1. Ba6Er2Ga4O15 in P2/c: DFT (r2SCAN) (remark: 4f levels left out) energy above hull 0.0 meV/atom, density 6.41 g/cm³
2. KCuZrF7 in Cmcm: r²SCAN+U mean Bader basin volume (K) 19.4 Å³, mean Bader basin volume (Cu) 9.4 Å³, mean Bader basin volume (Zr) 9.3 Å³, mean Bader basin volume (F) 13.6 Å³
3. CrCo2In in Fm-3m: BEEF-vdW magnetic moment 0.80 μB per atom; vs experiment: saturation moment per atom = 0.295 μB (L2_1, 5 K)
4. Ca3LaPt8 in P3m1: DFT (r2SCAN) states at Fermi level with spin-orbit coupling 0.61 per eV per atom, cohesive energy with spin-orbit coupling 5.25 eV/atom
5. Hf2Sb3Te in Cm: r²SCAN+rVV10 (remark: metallic, and in good metals electrons carry most of the heat) bulk over shear modulus 1.67, longitudinal sound speed 4.00 km/s, transverse sound speed 2.31 km/s, mean sound speed 2.57 km/s, Debye temperature 263 K, minimum lattice thermal conductivity 0.57 W/(m K)
6. Ag2InSnS4 in Pmn2_1: r²SCAN+rVV10 band centre from the Fermi level (filled shells, Sn 5s) -7.40 eV, electrons per atom (filled shells, Sn 5p) 1.8, electrons per atom (filled shells, S 3p) 4.7, band centre from the Fermi level (filled shells, S 3p) -3.86 eV
7. ordered Sc3In0.5Al1.5 in P2_1/m: DFT (r2SCAN) nearest neighbours (Sc–Al) 2.86 Å, nearest neighbours (Sc–In) 2.91 Å, nearest neighbours (Sc–Sc) 2.97 Å
8. RbCuAuBr6 in P1: r²SCAN+U+rVV10 mean Bader basin volume (Rb) 29.5 Å³, mean Bader basin volume (Cu) 15.1 Å³, mean Bader basin volume (Au) 22.4 Å³, mean Bader basin volume (Br) 35.4 Å³
9. Tl2LaTbSe4 in P2/m: r²SCAN+rVV10 (remark: 4f levels left out) energy above hull 8 meV/atom, density 7.04 g/cm³, formation energy with spin-orbit coupling -1.586 eV/atom
10. zinc-blende BeSe, Se self-interstitial (Se_i), at the chemical potential limit most favorable to the defect: r²SCAN with HSE06 band edges formation energy with Fermi level at valence band top (charge +2) 3.20 eV, formation energy with Fermi level at valence band top (charge +1) 3.50 eV, formation energy with Fermi level at valence band top (charge 0) 4.08 eV, formation energy with Fermi level at valence band top (charge -2) 11.60 eV
11. Cs2Pb2I5Br in Amm2: r²SCAN+rVV10 mean Bader charge (Cs) 0.85 e, mean Bader charge (Pb) 1.05 e, mean Bader charge (I) -0.63 e, mean Bader charge (Br) -0.67 e
12. LuMnF5 in C2/c: r²SCAN+U mean Bader basin volume (Lu) 12.0 Å³, mean Bader basin volume (Mn) 10.9 Å³, mean Bader basin volume (F) 17.0 Å³